Calculations on Mg2Ag3In3 in P-6m2, #187 with PET-OMat-S (machine-learned potential) yield a unit-cell volume of 168.2 Å³, a number of formula units Z of 1 and a volume per atom of 21.03 Å³.

Calculations on La2Cu2Au3 in C2/m with DFT-LDA yield a unit-cell volume of 273.0 Å³ and a number of atoms in the cell of 14.

Calculations on Be2Mg2Se3S in Cm, #8 with r²SCAN yield a unit-cell volume (16 atoms) of 328.8 Å³.

Calculations on KCuS in Pnma with r²SCAN+SOC yield a unit-cell volume of 352.8 Å³ and a number of formula units Z of 4.

With PET-MAD-S 1.6 (machine-learned potential), we obtain for Sn3SiSe8 in C2/m a unit-cell volume of 609.8 Å³ and a number of atoms in the cell of 24.

Calculations on La3Fe3Ga in Cmcm, #63 with r²SCAN yield a unit-cell volume (28 atoms) of 644.0 Å³.

With r²SCAN+rVV10, we obtain for CaPt(OH)6 in P-31c, #163 a unit-cell volume of 266.3 Å³ and a number of atoms in the cell of 28.

With PET-OMat-S (machine-learned potential), we obtain for IrGe in P2_1/c, #14 a unit-cell volume of 124.8 Å³ and a number of atoms in the cell of 8.

Calculations on Ag2CdSnS4 in Pm, #6 with r²SCAN yield a unit-cell volume (8 atoms) of 198.6 Å³ and a volume per atom of 24.82 Å³.

Calculations on Cs2PtS2 in Immm, #71 with r²SCAN+SOC yield a unit-cell volume (Z = 2) of 292.3 Å³ and a volume per atom of 29.23 Å³.

Calculations on Ga5InSb6 in P3m1, #156 with r²SCAN yield a unit-cell volume (Z = 1) of 358.8 Å³ and a volume per atom of 29.90 Å³.

With PET-MAD-S 1.6 (machine-learned potential), we obtain for FrRb2Ag3Bi2 in R-3m, #166 a unit-cell volume (hexagonal axes) of 889.7 Å³ and a number of formula units Z of 3.

Calculations on MgSnPAs in I2_12_12_1, #24 with TPSS yield a unit-cell volume of 428.2 Å³ and a number of atoms in the cell of 16.

Calculations on Fe2CoNi4 in Imm2 with r²SCAN yield a unit-cell volume (14 atoms) of 153.2 Å³ and a volume per atom of 10.94 Å³.

Calculations on K2CuGa3Se6 in C2/c, #15 with GGA-PBEsol yield a unit-cell volume of 2489 Å³ and a number of formula units Z of 8.

Calculations on CdBeTe2 in Pmn21 with r²SCAN+rVV10 yield a unit-cell volume of 222.8 Å³ and a number of formula units Z of 2.